Computed values

Within DFT (r2SCAN), Ca2CuAuP2 in P-6m2, No. 187 is found to have a shortest Au–P bond length of 2.40 Å, a shortest Cu–P bond length of 2.40 Å and a shortest Ca–Cu bond length of 3.09 Å.